Computed values

SrAg5In2 (Immm) | r2SCAN | colour CIELAB (L*): 91 | colour CIELAB (a*): -3 | colour CIELAB (b*): 9 | colour CIELAB (C*): 9
Ta2Ga (I4/mcm) | r2SCAN | states at Fermi level with spin-orbit coupling: 0.51 per eV per atom
BaMgAg4In2 (R-3m) | r2SCAN | quadrupole coupling size (Mg): 1.49 MHz | highest NQR line (Mg): 0.448 MHz | field gradient Vzz (In): 1.43 ×10²¹ V/m² | field gradient's asymmetry (In): 0.00 | quadrupole coupling size (In): 26.7 MHz | highest NQR line (In): 4.45 MHz
AgBiO2 (P21/m) | SevenNet-l3i5 (machine-learned potential) | volume: 19 Å³/atom
Ti10Sn7 (P-31m) | optB88-vdW | density of states within about 0.4 eV of the Fermi level: 0.929 states/eV per atom
Li6CrH8 (Fm-3m) | r2SCAN | states at the Fermi level: 0.10 per eV per atom
Ba2HfMoO6 (I4/mmm) | r2SCAN+U | rms displacement along one axis at 298 K (Ba): 0.077 Å | rms displacement along one axis at 298 K (Hf): 0.053 Å | rms displacement along one axis at 298 K (Mo): 0.050 Å | rms displacement along one axis at 298 K (O): 0.085 Å
RuAsTe (P2_1/c) | r2SCAN | electron mass (at 5° from the normal to the bc plane): 0.82 m_e | electron mass (along b): 2.5 m_e | electron mass (at 5° from c): 3.1 m_e